Computed values

* TiRhIrZn in F-43m: r²SCAN R at λ = 450 nm 49 %, R at λ = 550 nm 44 %, R at λ = 633 nm 54 %, R at λ = 650 nm 55 %
* zincblende cadmium(II) selenide, electron self-trapping: r²SCAN+rVV10 (remark: no self-trapped carrier was found) polaron binding energy 0.00 eV
* interface between Nb(110) and Zr-terminated CaZrO3(010) (orthorhombic perovskite structure): r²SCAN+rVV10 interfacial distance 2.10 Å
* MgPbLi2O4 in I-4m2, #119: r²SCAN m_e* (∥ ab) 0.50 m₀, electron m* (∥ c) 0.64 m₀
* ordered ScZr0.5Ti0.5Ag4 in I4/mmm, #139: DFT-LDA D(E) averaged from about 0.4 eV below to about 0.4 eV above E_F 0.540 states/eV per atom, DOS spin polarization near E_F 5.53 %, maximum site-projected spin moment 0.387 μ_B
* In3Pd2Sr4 in C2/m, #12: r²SCAN electron occupation of the 4d subshell per palladium atom 9.5, mean energy of the filled palladium 4d states measured from the Fermi level -3.04 eV, electron occupation of the 5s subshell per indium atom 1.5, mean energy of the filled indium 5s states measured from the Fermi level -5.35 eV, electron occupation of the 5p subshell per indium atom 2.7, mean energy of the filled indium 5p states measured from the Fermi level -1.84 eV
* Au2Ag5Ti3C2 in P-3m1, #164: r²SCAN density 9.99 g/cm³, E_compound − E_competing phases 10 meV atom⁻¹, energy of cohesion 4.64 eV/atom, density of states at the Fermi energy 0.30 per eV per atom
* Ga3FeSr in Pm-3m, #221: r²SCAN L* 77, color coordinate a* 4, colour coordinate b* -5, chroma C* 6
* ZnIrCoZr in F-43m, #216: r²SCAN plasma frequency 3.05 eV, RMS Fermi velocity 3.90 ×10⁵ m/s, resistivity–mean free path product (ρλ) 21.8 ×10⁻¹⁶ Ω m²
* Ba2PaS5H in Cmc2_1, #36: r²SCAN+rVV10 electric field gradient V_zz at Pa 32.4 ×10²¹ V/m², η_Q(Pa) 0.67, electric field gradient V_zz at H 1.96 ×10²¹ V/m², η_Q(H) 0.02, magnitude of the H quadrupole coupling constant 0.135 MHz, max. NQR freq. (H) 0.102 MHz
* non-crystalline Si₀.₈₇Mg₀.₁₃O₀.₈₇₇N₀.₆₆₂: r²SCAN+rVV10 (remark: a learned potential made the glass) minimum thermal conductivity κ_min at 300 K from the Cahill model 1.4 W m-1 K-1, high-temperature k_min from the Cahill model 1.8 W m-1 K-1, speed of sound (longitudinal) 7.88 km s⁻¹, shear wave velocity 4.63 km s⁻¹
* AlLi5S4 in P2_1/m, #11: r²SCAN compression modulus 37 GPa
* C19H17NaO19Zn3 in P1, #1: r²SCAN+rVV10 electric field gradient V_zz at Na 1.10 ×10²¹ V/m², η_Q(Na) 0.56, magnitude of the Na quadrupole coupling constant 2.77 MHz, max. NQR freq. (Na) 1.46 MHz
* ZnCaO2 in Pna2_1, #33: r²SCAN (remark: signs depend on the cell's orientation) e15 coefficient -0.30 C m⁻², e24 coefficient -0.30 C m⁻², e31 coefficient -0.64 C m⁻², e32 coefficient -0.79 C m⁻², e33 coefficient 2.25 C m⁻²
* VP(10-10) on a SrS(100) substrate: r²SCAN+rVV10 with HSE06 band edges (remark: this method failed a lab check: a barrier's change between two metals on one substrate) n-type Schottky barrier height 2.26 eV, p-type Schottky barrier height 1.15 eV
* AcLa3K4Se8 in R-3m, #166: r²SCAN+rVV10 electron occupation of the 3p subshell per potassium atom 6.0, centroid of the occupied K 3p PDOS (E_VBM = 0) -12.73 eV, electron occupation of the 5d subshell per lanthanum atom 1.7, electron occupation of the 4f subshell per lanthanum atom 0.2, centroid of the occupied La 4f PDOS (E_VBM = 0) -0.55 eV, electron occupation of the 6d subshell per actinium atom 1.8
* Ta2AgF12 in P-1, #2: r²SCAN+rVV10 Ag-projected spin moment magnitude from a calculation with spin-orbit coupling 0.62 μ_B, total spin magnetization with SOC 0.99 μB per formula unit
* BeNaKF4 in P2_1/m, #11: r²SCAN+SOC spin-orbit-induced spin splitting in the valence band 0.00 meV, α (VB spin splitting) 0.00 eV Å, conduction-band spin splitting Δ_c 0.00 meV, linear spin-splitting coefficient of the conduction band 0.00 eV Å
* Ga16Rh7Zr6 in Fm-3m, #225: r²SCAN distance between the nearest rhodium and gallium atoms 2.52 Å, distance between the nearest zirconium and gallium atoms 2.75 Å
* Sn4Pd6La in P-6m2, #187: r²SCAN partial DOS of La 5d states at E_F per eV and La atom 1.07, partial DOS of La 4f states at E_F per eV and La atom 0.073, partial DOS of Pd 4d states at E_F per eV and Pd atom 0.30, partial DOS of Sn 5s states at E_F per eV and Sn atom 0.049, partial DOS of Sn 5p states at E_F per eV and Sn atom 0.50
* ThNF in R-3m, at 300 K: r²SCAN phonon frequency at which cumulative κ_lat reaches 50% of the total 59 cm⁻¹, phonon frequency at which cumulative κ_lat reaches 90% of the total 162 cm⁻¹
* I-4 InPS4(100) on Pmc21 AlInN2(100) [wurtzite (11-20)]: r²SCAN+rVV10 with HSE06 band edges valence band step from AlInN2 to InPS4 -0.53 eV, conduction band step from AlInN2 to InPS4 0.42 eV
* Sc3O4 in C2/c: r²SCAN density 3.72 g/cm³, E_compound − E_competing phases 54 meV atom⁻¹, energy of cohesion 6.97 eV/atom
* YPdGa in Pnma: r²SCAN formation energy per atom -0.95 eV/atom